Computed values

With PBEsol, we obtain for monoclinic Y2Hf4C3N3 (P2/m) (superlattice period 1 + 1) a density of states within about 0.4 eV of the Fermi level of 0.166 states/eV per atom.
Calculations on hexagonal Ca3NiGa3Ge2 (P-62m) with r²SCAN yield an energy of formation of -0.56 eV/atom.
With r²SCAN, we obtain for tetragonal CaRu2Ge2 (I4/mmm) a mean phonon frequency (Ca) of 149 cm-1, a mean phonon frequency (Ru) of 182 cm-1 and a mean phonon frequency (Ge) of 203 cm-1.
With PBEsol+DMFT, we obtain for trigonal Ba3CaFeRuO9 (P3m1) a largest lasting moment of a d shell in the paramagnet of 2.932 μB and a largest instantaneous moment of a d shell of 3.185 μB.
With r2SCAN+rVV10, we obtain for Zn4MnTe5 (P3m1) an energy above hull of 16 meV/atom, a cohesive energy of 2.80 eV/atom, a density of 5.53 g/cm³ and a formation energy with spin-orbit coupling of -0.516 eV/atom.
With r²SCAN, we obtain for orthorhombic RbCoPu2S4 (Cmcm) a states at the Fermi level per eV per atom of its element (Co 3d) of 0.69, a states at the Fermi level per eV per atom of its element (Pu 6d) of 0.11, a states at the Fermi level per eV per atom of its element (Pu 5f) of 0.49 and a states at the Fermi level per eV per atom of its element (S 3p) of 0.027.
Calculations on BaSrSi2 (Pmc21) with r²SCAN yield a states at the Fermi level of 0.20 per eV per atom.
With r2SCAN+rVV10, we obtain for InAlSe3 (Cmc21) (at 300 K) a cubic forces at classical thermal displacements percent of harmonic of 18, a four phonon percent of heat carrying phonons scattering of 7 and a tunnelling percent of conductivity of 3.
Calculations on orthorhombic Ag5Au6In (Immm) with r²SCAN yield a states at the Fermi level per eV per atom of its element (Ag 4d) of 0.047, a states at the Fermi level per eV per atom of its element (Au 5d) of 0.091, a states at the Fermi level per eV per atom of its element (In 5s) of 0.15 and a states at the Fermi level per eV per atom of its element (In 5p) of 0.52.
Calculations on CrGaF6 (P-3) with HSE06 yield a theoretical band gap of 4.88 eV.
With r2SCAN with spin–orbit coupling, we obtain for tetragonal Ni9InGa2 (P4/mmm) a spin magnetisation of 0.24 T.
With r²SCAN, we obtain for tetragonal Cu2MgSiS4 (I-42m) a highest mode slope of 6.7 cm-1/GPa, a highest mode Gruneisen parameter of 1.09, a least Gruneisen parameter of modes from 50 cm-1 of -1.0 and a bulk modulus of 81 GPa.
Calculations on a vacancy on the yttrium sublattice (VY) in monoclinic YSbS3 (P21/m) with r2SCAN+rVV10 with HSE06 band edges (remark: further charges may be stable) yield a zero phonon line (electron capture at charge +3) of 1.21 eV, a relaxation energy (electron capture at charge +3) of 0.95 eV, a mean phonon energy (electron capture at charge +3) of 15 meV, a lower bound on the Huang Rhys factor (electron capture at charge +3) of 63.5 and a classical barrier to nonradiative capture (electron capture at charge +3) of 0.02 eV.
With r2SCAN shifted to the HSE06 gap, we obtain for rhombohedral Li7NpSe6 (R3) a refractive index at long wavelengths of 2.51, an electronic permittivity of 6.31, a refractive index at 589 nm of 2.59, a birefringence at long wavelengths of 0.123, a birefringence at 589 nm of 0.556 and an onset of direct absorption at 1 per μm of 1.40 eV.
With r²SCAN, we obtain for monoclinic Zr6C5 (C2/m) a states at the Fermi level per eV per atom of its element (Zr 4d) of 0.33 and a states at the Fermi level per eV per atom of its element (C 2p) of 0.090.
With r²SCAN, we obtain for trigonal BiNiIO6 (P-31c) a rms displacement at 298 K (Bi, c) of 0.076 Å, a rms displacement at 298 K (Bi, perpendicular to c) of 0.080 Å, a rms displacement at 298 K (Ni, c) of 0.084 Å, a rms displacement at 298 K (Ni, perpendicular to c) of 0.065 Å, a rms displacement at 298 K (I, c) of 0.066 Å and a rms displacement at 298 K (I, perpendicular to c) of 0.057 Å.